compound; space group; theory; result
Na2TaNbO6; Imm2; r2SCAN; "unit cell volume 247.3 Å³; number of formula units Z 2; volume per atom 12.37 Å³"
MnSnMoO6; P42nm; r2SCAN+U; "unit cell volume 201.4 Å³; number of formula units Z 2"
WMoO6; P4/mmm; PBEsol; "unit-cell volume 109.7 Å³; number of formula units Z 1; volume per atom 13.71 Å³"
Al7Mn2; C2/m; r2SCAN; unit cell volume (18 atoms) 257.3 Å³
C2ZnN2; I-42d; HSE06+D3; "volume of the unit cell 853.4 Å³; number of atoms in the cell 40"
TiP2; P6/mmm; PBEsol; "volume of the unit cell 42.20 Å³; number of atoms in the cell 3"
9R Li; R-3m; r2SCAN+D4; "unit cell volume (hexagonal axes) 188.0 Å³; number of atoms in the cell 9; volume per atom 20.89 Å³"
MnSO4; Cmcm; PBE; cell volume V (Z = 4) 301.5 Å³
ScMnGe; P-62m; HSE06; "conventional cell volume 163.5 Å³; number of atoms in the cell 9; volume per atom 18.16 Å³"
Tl6SI4; P4/mnc; HSE06; conventional cell volume (Z = 2) 891.0 Å³
Ba2H2Te; I4/mmm; r2SCAN; "cell volume 270.1 Å³; number of formula units Z 2"
IrCo4Al5; P4/mmm; PBEsol; "volume of the conventional unit cell 117.1 Å³; number of atoms in the cell 10; volume per atom 11.71 Å³"
Ti3Pd2PtIn3; P-62m; MACE-MPA-0 (machine-learned potential); cell volume (9 atoms) 161.0 Å³
RbZn(NO2)3; R3; r2SCAN; unit cell volume (hexagonal axes, Z = 3) 413.8 Å³
Tl8C4Te2SeS; R3m; PET-MAD-S 1.6 (machine-learned potential); "unit-cell volume (hexagonal axes) 1222 Å³; number of formula units Z 3"
Cu3Sn; P63/mmc; r2SCAN; "unit cell volume 112.4 Å³; number of formula units Z 2"
GaAlBN3; P3m1; PET-MAD-S 1.6 (machine-learned potential); unit cell volume (12 atoms) 111.1 Å³
Pb2SnHgTe4; Imm2; MACE-MPA-0 (machine-learned potential); "volume of the unit cell 1067 Å³; number of formula units Z 4; volume per atom 33.33 Å³"
BaSrAu3; Cmcm; r2SCAN; cell volume V (Z = 4) 579.4 Å³
Ru3Al2Si; Cmmm; SevenNet-l3i5 (machine-learned potential); "unit-cell volume (Z = 2) 159.1 Å³; volume per atom 13.26 Å³"
IrCo; R-3m; PBEsol; "unit cell volume (hexagonal axes) 150.2 Å³; number of formula units Z 6"
HfTi2Ga3; P-3m1; r2SCAN; "volume of the unit cell 99.99 Å³; number of atoms in the cell 6; volume per atom 16.66 Å³"
K2NiF4-type Ca2SiO4; I4/mmm; r2SCAN; "unit cell volume 148.9 Å³; number of atoms in the cell 14"
Ga2AlAs3; Cm; AM05; "volume of the conventional unit cell (24 atoms) 559.4 Å³; volume per atom 23.31 Å³"